DFT-r2SCAN gives Cs2Li3GaO4 (Ibam) a formation energy of -1.9 eV per atom.

r2SCAN+rVV10 gives GaIrS3 (P21/m) (at 600 K) a cubic forces at classical thermal displacements percent of harmonic of 21, a four phonon percent of heat carrying phonons scattering of 12 and a tunnelling percent of conductivity of 2.

r2SCAN+rVV10 predicts that CuAu-I In0.5Al0.5As has a mean phonon frequency (In) of 126 cm-1, a mean phonon frequency (Al) of 292 cm-1 and a mean phonon frequency (As) of 175 cm-1.

DFT-r2SCAN predicts that Y2MnIr3 (R-3m) has a magnetisation of 0.34 T and a spin polarisation at Fermi level of 17 %.